Crystal  Symmetry  System  Method  Remark  Result
In2Ga8Al  P4/mmm  -  r2SCAN  -  rigidity modulus 6.9 GPa; Young's modulus 19.7 GPa; Poisson coefficient 0.43; density 6.06 g/cm³; bulk modulus (K) 43.4 GPa; universal anisotropy 3.8
Mg2ZnO3  Cmc21  -  HSE06  -  calculated band gap E_g 4.29 eV
Cs2Ca2Be3F12  P213  -  HSE06  -  calculated band gap E_g 9.43 eV
(100) Hf2IrSi2 surface  P4/mbm  film thickness 12.4 Å  HSE06  -  electronic density of states near the Fermi level (within about 0.2 eV) 0.243 states/eV per atom
Cs2Zn2S3  C2/m  -  HSE06  -  calculated E_g (direct) 3.06 eV; calculated energy gap including spin-orbit interaction 3.04 eV
RbZn2BO3Cl2  R32  -  r²SCAN+D4  -  static k value 4.7
Mg2ZnAs2  P3m1  -  r2SCAN  -  valence-band hole effective mass within the ab plane 1.3 m_e; hole effective mass along the c axis 0.19 m_e
La4O4Se2S  Amm2  -  r2SCAN  -  rigidity modulus 36.1 GPa; Young's modulus 94.5 GPa; Poisson coefficient 0.31; density 5.90 g/cm³; bulk modulus (K) 81.8 GPa; universal anisotropy 1.2
Cu2MgSnTe4  I-4  Mg on Cu's site, site 2c at 0 0.5 0.25  r²SCAN+rVV10 with HSE06 band edges  -  charge-state transition level (+/0) referenced to the VBM 0.69 eV; charge-state transition level (+/0) under the CBM 0.02 eV
BaPb2(CO3)2F2  R-3m  (01-12) surface, ending in F over PbO and C, from the bulk band edges  r²SCAN+rVV10  -  valence band maximum below the vacuum level 6.54 eV
As2Se3  Pnma  N substitutional on Se (N_Se), 4c site (0.21, 0.25, 0.31), most favorable growth conditions for this defect  r²SCAN+rVV10 with HSE06 band edges  further charges may be stable; The perfect crystal gains by a distortion that a defect or a carrier set off in another calculation, so it is probably unstable at 0 K, and these numbers are for the undistorted form  ΔE_f(q = +1) with the Fermi energy at the VBM 2.87 eV; ΔE_f(q = -1) with the Fermi energy at the VBM 3.02 eV
rock-salt LiF(100)/orthorhombic BiInO3(100) junction  -  -  r²SCAN+rVV10 with HSE06 band edges  -  VBM of LiF relative to BiInO3 -2.56 eV; CBM of LiF relative to BiInO3 5.45 eV